DFT results

At the hybrid DFT (HSE06) level, Sr3ZrAs2S2 (R-3m) shows a unit cell volume (hexagonal axes) of 626.4 Å³ and a number of formula units Z of 3. At the DFT (r2SCAN) level, Co11PdGa24 (I4/mmm) shows a unit cell volume (Z = 2) of 1071 Å³. At the hybrid DFT (HSE06) level, Nb5Mo3 (Pmm2) shows a unit cell volume (Z = 1) of 134.0 Å³. At the DFT (r2SCAN) level, Ba2Sr3O(O2)4 (I4/mmm) shows a unit cell volume of 440.2 Å³ and a number of atoms in the cell of 28. According to PBE+D3(BJ), Sr2SnBiP2 (P4mm) has a unit cell volume of 175.1 Å³ and a number of formula units Z of 1. According to optB88-vdW, Nb3Au (Pm-3n) has a unit cell volume of 143.3 Å³, a number of formula units Z of 2 and a volume per atom of 17.91 Å³. At the DFT (PBEsol) level, YHf4Co5 (P4/mmm) shows a unit cell volume (10 atoms) of 156.4 Å³. At the DFT (PBEsol) level, SnSi2Ge3 (Cc) shows a unit cell volume of 560.9 Å³ and a number of atoms in the cell of 24. At the SevenNet-0 (machine-learned potential) level, Ga5As2Sb3 (Cm) shows a unit cell volume of 546.5 Å³, a number of atoms in the cell of 20 and a volume per atom of 27.32 Å³. At the r2SCAN+rVV10 level, NiCu2Zn3 (P-3m1) shows a unit cell volume of 143.9 Å³ and a number of atoms in the cell of 12. According to SevenNet-l3i5 (machine-learned potential), TbTe (terbium monotelluride) (I4/mmm) (remark: not the ground state) has a unit cell volume of 118.0 Å³ and a number of formula units Z of 2. At the r2SCAN+rVV10 level, KBF4 (potassium borofluoride) (P-3m1) shows a unit cell volume (Z = 2) of 187.9 Å³. According to DFT (PBEsol), B33 ZrNi (Cmcm) has a unit cell volume of 129.4 Å³ and a number of formula units Z of 4. At the PET-OMAD-S (machine-learned potential) level, Hf2PdCu (P4/mmm) shows a unit cell volume of 67.99 Å³ and a number of formula units Z of 1. At the PET-OMAD-S (machine-learned potential) level, α-ThSi2-type LaSi2 (I41/amd) shows a unit cell volume (Z = 4) of 250.9 Å³ and a volume per atom of 20.91 Å³. At the DFT (r2SCAN) level, TiGe (F-43m) shows a unit cell volume (Z = 4) of 197.3 Å³ and a volume per atom of 24.67 Å³. At the HSEsol+SOC level, PtPdSi (P4/nmm) shows a unit cell volume of 84.57 Å³, a number of atoms in the cell of 6 and a volume per atom of 14.10 Å³. At the DFT (PBEsol) level, MnSe (manganese monoselenide) (Fm-3m) (remark: not the ground state) shows a unit cell volume (Z = 4) of 143.6 Å³. At the DFT (r2SCAN) level, ScAuGe (P63mc) shows a unit cell volume (Z = 2) of 111.9 Å³. At the SOGGA level, GaSb4P2As3 (Imm2) shows a unit cell volume of 532.3 Å³ and a number of atoms in the cell of 20. At the PET-OMat-S (machine-learned potential) level, Nb2VN3 (P-6m2) shows a unit cell volume of 61.94 Å³ and a number of atoms in the cell of 6. At the MACE-MPA-0 (machine-learned potential) level, SrIr2SnSb (P4/nmm) shows a unit cell volume (Z = 2) of 223.3 Å³ and a volume per atom of 22.33 Å³. According to mBEEF, Cu3Sn (Pm-3m) has a unit cell volume (4 atoms) of 54.75 Å³. According to DFT (PBEsol), FrTl2TaO4 (I-42m) has a unit cell volume of 356.5 Å³ and a number of atoms in the cell of 16.